Simulation summary

When hexagonal Ba₂AuGe₃ [P6̄m2, hexagonal] is calculated with r²SCAN, the Drude plasma frequency is 3.92 eV, the root-mean-square Fermi velocity is 4.50 ×10⁵ m/s, the ρλ is 17.6 ×10⁻¹⁶ Ω m², the minimum plasma frequency is 1.31 eV, the maximum plasma frequency is 4.71 eV and the resistivity–mean free path product along the best axis is 12.9 ×10⁻¹⁶ Ω m².

We ran r²SCAN on tetragonal HfCoRh₂ [P4/mmm, tetragonal] and found that its Drude plasma frequency is 4.94 eV, its root-mean-square Fermi velocity is 5.36 ×10⁵ m/s, its ρλ is 11.5 ×10⁻¹⁶ Ω m², its minimum plasma frequency is 4.92 eV, its maximum plasma frequency is 5.00 eV and its resistivity–mean free path product along the best axis is 11.1 ×10⁻¹⁶ Ω m².

When monoclinic Ni₃Zn₂₂ [C2/m, monoclinic] is calculated with r²SCAN, the Drude plasma frequency is 5.84 eV, the root-mean-square Fermi velocity is 10.5 ×10⁵ m/s, the ρλ is 15.8 ×10⁻¹⁶ Ω m², the minimum plasma frequency is 5.51 eV, the maximum plasma frequency is 6.15 eV and the resistivity–mean free path product along the best axis is 14.5 ×10⁻¹⁶ Ω m².

When monoclinic Mo₂SbS₂ [P2₁/m, monoclinic] is calculated with r²SCAN, the Drude plasma frequency is 2.67 eV, the root-mean-square Fermi velocity is 3.73 ×10⁵ m/s, the ρλ is 28.1 ×10⁻¹⁶ Ω m², the minimum plasma frequency is 1.28 eV, the maximum plasma frequency is 4.02 eV and the resistivity–mean free path product along the best axis is 13.4 ×10⁻¹⁶ Ω m².

We ran r²SCAN on FeRhGe2 [Pmc21] and found that its Drude plasma frequency is 2.82 eV, its root-mean-square Fermi velocity is 3.23 ×10⁵ m/s, its ρλ is 22.1 ×10⁻¹⁶ Ω m², its minimum plasma frequency is 1.67 eV, its maximum plasma frequency is 3.39 eV and its resistivity–mean free path product along the best axis is 16.5 ×10⁻¹⁶ Ω m².

We ran r²SCAN on tetragonal Ca₂Pd₃P₄ [I4/mmm, tetragonal] and found that its Drude plasma frequency is 3.94 eV, its root-mean-square Fermi velocity is 5.45 ×10⁵ m/s, its ρλ is 19.1 ×10⁻¹⁶ Ω m², its minimum plasma frequency is 1.56 eV, its maximum plasma frequency is 4.70 eV and its resistivity–mean free path product along the best axis is 13.5 ×10⁻¹⁶ Ω m².

We ran r2SCAN+rVV10 on trigonal Cr₂GeTe₆ [P3̄1m, trigonal] and found that its Drude plasma frequency is 2.46 eV, its root-mean-square Fermi velocity is 3.57 ×10⁵ m/s, its ρλ is 31.3 ×10⁻¹⁶ Ω m², its minimum plasma frequency is 2.42 eV, its maximum plasma frequency is 2.49 eV and its resistivity–mean free path product along the best axis is 30.3 ×10⁻¹⁶ Ω m².

We ran r²SCAN on orthorhombic LaRh₂Ga₅ [Immm, orthorhombic] and found that its Drude plasma frequency is 4.72 eV, its root-mean-square Fermi velocity is 6.31 ×10⁵ m/s, its ρλ is 14.6 ×10⁻¹⁶ Ω m², its minimum plasma frequency is 3.83 eV, its maximum plasma frequency is 5.26 eV and its resistivity–mean free path product along the best axis is 12.1 ×10⁻¹⁶ Ω m².

When orthorhombic Ni₂RhB [Cmcm, orthorhombic] is calculated with r²SCAN, the Drude plasma frequency is 3.65 eV, the root-mean-square Fermi velocity is 2.50 ×10⁵ m/s, the ρλ is 10.5 ×10⁻¹⁶ Ω m², the minimum plasma frequency is 3.51 eV, the maximum plasma frequency is 3.79 eV and the resistivity–mean free path product along the best axis is 9.86 ×10⁻¹⁶ Ω m².

We ran r²SCAN on cubic MgZrPtAu [F4̄3m, cubic] and found that its Drude plasma frequency is 5.91 eV, its root-mean-square Fermi velocity is 6.78 ×10⁵ m/s and its ρλ is 9.81 ×10⁻¹⁶ Ω m².

We ran r²SCAN on orthorhombic Hf₃Nb₂In₃ [Immm, orthorhombic] and found that its Drude plasma frequency is 2.65 eV, its root-mean-square Fermi velocity is 2.85 ×10⁵ m/s, its ρλ is 21.5 ×10⁻¹⁶ Ω m², its minimum plasma frequency is 2.47 eV, its maximum plasma frequency is 2.86 eV and its resistivity–mean free path product along the best axis is 18.5 ×10⁻¹⁶ Ω m².

When orthorhombic Zr₅Ru₆Al [Immm, orthorhombic] is calculated with r²SCAN, the Drude plasma frequency is 3.67 eV, the root-mean-square Fermi velocity is 6.20 ×10⁵ m/s, the ρλ is 24.4 ×10⁻¹⁶ Ω m², the minimum plasma frequency is 3.44 eV, the maximum plasma frequency is 3.90 eV and the resistivity–mean free path product along the best axis is 21.4 ×10⁻¹⁶ Ω m².

We ran r²SCAN on monoclinic ZrNbNiP [P2₁/m, monoclinic] and found that its Drude plasma frequency is 3.02 eV, its root-mean-square Fermi velocity is 2.83 ×10⁵ m/s, its ρλ is 17.0 ×10⁻¹⁶ Ω m², its minimum plasma frequency is 1.99 eV, its maximum plasma frequency is 4.11 eV and its resistivity–mean free path product along the best axis is 9.46 ×10⁻¹⁶ Ω m².

When monoclinic Y₆Si₂TeSe₃ [C2/m, monoclinic] is calculated with r2SCAN+rVV10, the Drude plasma frequency is 3.56 eV, the root-mean-square Fermi velocity is 6.62 ×10⁵ m/s, the ρλ is 26.4 ×10⁻¹⁶ Ω m², the minimum plasma frequency is 2.99 eV, the maximum plasma frequency is 3.95 eV and the resistivity–mean free path product along the best axis is 21.7 ×10⁻¹⁶ Ω m².

We ran r²SCAN on tetragonal HfCuSi [I4/mmm, tetragonal] and found that its Drude plasma frequency is 4.40 eV, its root-mean-square Fermi velocity is 6.33 ×10⁵ m/s, its ρλ is 16.6 ×10⁻¹⁶ Ω m², its minimum plasma frequency is 4.17 eV, its maximum plasma frequency is 4.51 eV and its resistivity–mean free path product along the best axis is 15.7 ×10⁻¹⁶ Ω m².

When SrSb5 [C2/m] is calculated with r2SCAN+rVV10, the Drude plasma frequency is 5.09 eV, the root-mean-square Fermi velocity is 9.14 ×10⁵ m/s, the ρλ is 18.8 ×10⁻¹⁶ Ω m², the minimum plasma frequency is 3.24 eV, the maximum plasma frequency is 6.00 eV and the resistivity–mean free path product along the best axis is 14.6 ×10⁻¹⁶ Ω m².

When NiPt6Zn5 [Immm] is calculated with r²SCAN, the Drude plasma frequency is 3.35 eV, the root-mean-square Fermi velocity is 4.29 ×10⁵ m/s, the ρλ is 21.5 ×10⁻¹⁶ Ω m², the minimum plasma frequency is 2.57 eV, the maximum plasma frequency is 3.91 eV and the resistivity–mean free path product along the best axis is 18.1 ×10⁻¹⁶ Ω m².

We ran r²SCAN on trigonal Sr₂Ag₆Zn [P3̄m1, trigonal] and found that its Drude plasma frequency is 3.90 eV, its root-mean-square Fermi velocity is 6.15 ×10⁵ m/s, its ρλ is 23.3 ×10⁻¹⁶ Ω m², its minimum plasma frequency is 3.89 eV, its maximum plasma frequency is 3.93 eV and its resistivity–mean free path product along the best axis is 20.6 ×10⁻¹⁶ Ω m².

We ran r²SCAN on Fe3Ni4 [I4/mmm] and found that its Drude plasma frequency is 5.91 eV, its root-mean-square Fermi velocity is 4.59 ×10⁵ m/s, its ρλ is 9.59 ×10⁻¹⁶ Ω m², its minimum plasma frequency is 5.90 eV, its maximum plasma frequency is 5.93 eV and its resistivity–mean free path product along the best axis is 8.56 ×10⁻¹⁶ Ω m².

When tetragonal Mg₂IrAu [P4/mmm, tetragonal] is calculated with r²SCAN, the Drude plasma frequency is 5.94 eV, the root-mean-square Fermi velocity is 8.10 ×10⁵ m/s, the ρλ is 12.5 ×10⁻¹⁶ Ω m², the minimum plasma frequency is 3.47 eV, the maximum plasma frequency is 6.85 eV and the resistivity–mean free path product along the best axis is 9.43 ×10⁻¹⁶ Ω m².

When TbSb [Fm-3m] is calculated with r2SCAN+rVV10, the Drude plasma frequency is 2.48 eV, the root-mean-square Fermi velocity is 7.80 ×10⁵ m/s and the ρλ is 63.7 ×10⁻¹⁶ Ω m².

We ran r²SCAN on V3Ni [Pm-3n] and found that its Drude plasma frequency is 2.52 eV, its root-mean-square Fermi velocity is 1.81 ×10⁵ m/s and its ρλ is 17.0 ×10⁻¹⁶ Ω m².

When NbBi2 [C2/m] is calculated with r2SCAN+rVV10, the Drude plasma frequency is 1.60 eV, the root-mean-square Fermi velocity is 3.67 ×10⁵ m/s, the ρλ is 74.9 ×10⁻¹⁶ Ω m², the minimum plasma frequency is 1.37 eV, the maximum plasma frequency is 1.74 eV and the resistivity–mean free path product along the best axis is 65.9 ×10⁻¹⁶ Ω m².

When trigonal AuSnNb₂S₄ [P3̄m1, trigonal] is calculated with r²SCAN, the Drude plasma frequency is 3.39 eV, the root-mean-square Fermi velocity is 6.24 ×10⁵ m/s, the ρλ is 32.1 ×10⁻¹⁶ Ω m², the minimum plasma frequency is 1.64 eV, the maximum plasma frequency is 3.99 eV and the resistivity–mean free path product along the best axis is 24.2 ×10⁻¹⁶ Ω m².

We ran r²SCAN on tetragonal Rh₂HfIn [P4/mmm, tetragonal] and found that its Drude plasma frequency is 4.39 eV, its root-mean-square Fermi velocity is 5.61 ×10⁵ m/s, its ρλ is 14.8 ×10⁻¹⁶ Ω m², its minimum plasma frequency is 1.72 eV, its maximum plasma frequency is 5.24 eV and its resistivity–mean free path product along the best axis is 10.4 ×10⁻¹⁶ Ω m².

We ran r²SCAN on rhombohedral Hf₂FeCo₃ [R3̄m, rhombohedral] and found that its Drude plasma frequency is 3.28 eV, its root-mean-square Fermi velocity is 3.20 ×10⁵ m/s, its ρλ is 16.9 ×10⁻¹⁶ Ω m², its minimum plasma frequency is 3.20 eV, its maximum plasma frequency is 3.43 eV and its resistivity–mean free path product along the best axis is 15.1 ×10⁻¹⁶ Ω m².

We ran r²SCAN on tetragonal AgTeSe₂ [I4/mmm, tetragonal] and found that its Drude plasma frequency is 7.09 eV, its root-mean-square Fermi velocity is 9.60 ×10⁵ m/s, its ρλ is 10.6 ×10⁻¹⁶ Ω m², its minimum plasma frequency is 7.09 eV, its maximum plasma frequency is 7.11 eV and its resistivity–mean free path product along the best axis is 10.4 ×10⁻¹⁶ Ω m².

We ran r²SCAN on Mg8Ir2Bi3 [Cmmm] and found that its Drude plasma frequency is 3.34 eV, its root-mean-square Fermi velocity is 5.42 ×10⁵ m/s, its ρλ is 26.0 ×10⁻¹⁶ Ω m², its minimum plasma frequency is 2.22 eV, its maximum plasma frequency is 3.91 eV and its resistivity–mean free path product along the best axis is 21.3 ×10⁻¹⁶ Ω m².

We ran r²SCAN on Ca3LaSn12 [P4/mmm] and found that its Drude plasma frequency is 4.93 eV, its root-mean-square Fermi velocity is 7.98 ×10⁵ m/s, its ρλ is 17.4 ×10⁻¹⁶ Ω m², its minimum plasma frequency is 4.87 eV, its maximum plasma frequency is 5.07 eV and its resistivity–mean free path product along the best axis is 16.7 ×10⁻¹⁶ Ω m².

We ran r²SCAN on LaPdPb [P-62m] and found that its Drude plasma frequency is 2.17 eV, its root-mean-square Fermi velocity is 3.87 ×10⁵ m/s, its ρλ is 41.3 ×10⁻¹⁶ Ω m², its minimum plasma frequency is 1.81 eV, its maximum plasma frequency is 2.76 eV and its resistivity–mean free path product along the best axis is 25.2 ×10⁻¹⁶ Ω m².

When tetragonal La₂CuAu₃Zn₄ [P4̄m2, tetragonal] is calculated with r²SCAN, the Drude plasma frequency is 4.52 eV, the root-mean-square Fermi velocity is 4.55 ×10⁵ m/s, the ρλ is 12.1 ×10⁻¹⁶ Ω m², the minimum plasma frequency is 3.57 eV, the maximum plasma frequency is 4.92 eV and the resistivity–mean free path product along the best axis is 9.99 ×10⁻¹⁶ Ω m².

We ran r²SCAN on hexagonal BaRh₆SiSb₃ [P6̄m2, hexagonal] and found that its Drude plasma frequency is 3.18 eV, its root-mean-square Fermi velocity is 4.33 ×10⁵ m/s, its ρλ is 22.2 ×10⁻¹⁶ Ω m², its minimum plasma frequency is 3.16 eV, its maximum plasma frequency is 3.20 eV and its resistivity–mean free path product along the best axis is 21.8 ×10⁻¹⁶ Ω m².